When Ag4Ba2S5SeSn2Te2 [P1] is calculated with DFT (PBEsol), the unit cell volume is 428.8 Å³ and the number of formula units Z is 1. When FHOZn [Pmn21] is calculated with r2SCAN meta-GGA, the volume of the unit cell is 72.08 Å³ and the number of atoms in the cell is 8. We ran PET-OMat-S (machine-learned potential) on MnFe3 [P63/mmc] and found that its conventional cell volume (Z = 2) is 81.65 Å³. When CsO2Sc [I-42d] is calculated with DFT (PBEsol), the unit cell volume is 322.1 Å³ and the number of atoms in the cell is 16. When Mo3W2 [R-3m] is calculated with r2SCAN meta-GGA, the conventional cell volume (hexagonal axes) is 236.1 Å³, the number of formula units Z is 3 and the volume per atom is 15.74 Å³. When RbNa2HoBr6 [C2] is calculated with r2SCAN+rVV10, the unit cell volume is 722.0 Å³ and the number of atoms in the cell is 20. When ordered In0.875Al0.125As [F-43m] is calculated with r2SCAN+rVV10, the unit cell volume (64 atoms) is 1752 Å³. We ran BEEF-vdW on NbS8SnZr2 [P2/m] and found that its cell volume (Z = 1) is 289.6 Å³ and its volume per atom is 24.14 Å³.